First-principles data

| crystal | symmetry | theory | result |
|---|---|---|---|
| InGa2As2Sb | Cm | MACE-MPA-0 (machine-learned potential) | formation energy from the elements -0.20 eV atom⁻¹ |
| FeCo3Al2 | P-3m1 | phonons alone in PBEsol, with the spins held in order, at 300 K | ρ_ph(300 K) 14.34 micro-ohm cm; electron mean free path due to electron-phonon scattering at room temperature 13.9 nm |